tetragonal TiH₂(112)/orthorhombic Si₂CN₄(100) junction
functional: r2SCAN+rVV10
shortest distance across: 1.94 Å
interface dipole: -1.45 eV

VMoB3 in Cmcm
functional: r²SCAN
unscreened plasma energy of free electrons: 5.17 eV
least unscreened plasma energy over polarisations: 4.19 eV
plasmonic quality −ε1/ε2 at 633 nm: 0.35
sunlight absorbed by an opaque piece: 36 %
daylight through a 10 nm film: 26 %
width of hyperbolic range: 0.00 eV

CsPuSiS₄ in P1̄
functional: r2SCAN+rVV10
magnetisation: 0.31 T

Y₃Ag₃TeS₈ in R3̄m, hole transport
functional: r2SCAN+SOC
Seebeck coefficient at 300 K (doping 1e+18 per cm³): 554 μV/K
Seebeck coefficient at 300 K (doping 1e+19 per cm³): 358 μV/K
Seebeck coefficient at 300 K (doping 1e+20 per cm³): 176 μV/K
Seebeck coefficient at 300 K (doping 1e+21 per cm³): 60 μV/K

NH₄Zn(NH₃)PO₄ in P2₁/c
functional: r2SCAN+rVV10
energy above hull: 0.0 meV/atom
cohesive energy: 4.03 eV/atom
density: 2.53 g/cm³

MnInCr₂O₆ in P1, at T = 300 K
functional: r2SCAN+U
lattice thermal conductivity within one 100 nm grain (a): 5.9 W/(m K)
lattice thermal conductivity within one 100 nm grain (b): 5.7 W/(m K)
lattice thermal conductivity within one 100 nm grain (c): 5.9 W/(m K)

AuIn3As2Te2 in P-4m2, at 6 GPa
functional: r²SCAN
volume: 28.2 Å³ per atom

Ti₃Rh₂Sn₃ in P6̄2m
functional: r²SCAN
reflectance (450 nm): 49 %
reflectance (550 nm): 54 %
reflectance (633 nm): 55 %
reflectance (650 nm): 56 %